First-principles data

When PbTeF₆ (P2₁/c, no. 14) is calculated with r2SCAN + SOC, the valence-band spin-splitting energy is 0.00 meV, the VB spin-splitting coefficient α is 0.00 eV Å, the spin-orbit-induced spin splitting in the conduction band is 0.00 meV and the spin-splitting coefficient αCB is 0.00 eV Å.
We ran r²SCAN on Ba₂Pd₃In₆ (P6̄2m, no. 189) and found that its CIE L* is 85, its a* (CIELAB colour) is -9, its CIELAB b* is 15 and its CIE 1976 a,b chroma is 18.